Calculated properties

When InZn<sub>3</sub>Ag<sub>4</sub>Ba<sub>2</sub> in #115 is calculated with r²SCAN, the energy above the convex hull is 67 meV per atom, the cohesive energy per atom is 2.47 eV per atom, the DOS(E<sub>F</sub>) is 0.47 per eV per atom, the γ<sub>band</sub> is 11.0 mJ/(mol K²) and the ρ<sub>calc</sub> is 6.98 g cm⁻³.